Computed values

| crystal | space group | method | result |
|---|---|---|---|
| BiSnPS6 | R3 | MACE-MPA-0 (machine-learned potential) | unit cell volume (hexagonal axes, 27 atoms) 620.1 Å³; volume per atom 22.97 Å³ |
| NiAg3 | Pmm2 | PBE | unit cell volume (Z = 1) 64.29 Å³ |
| double perovskite barium iron molybdate | Fm-3m | PBEsol | unit cell volume 518.8 Å³; number of formula units Z 4; volume per atom 12.97 Å³ |
| AgLiHgSiTe$_{4}$ | I-4 | SevenNet-l3i5 (machine-learned potential) | unit cell volume 509.5 Å³; number of atoms in the cell 16; volume per atom 31.84 Å³ |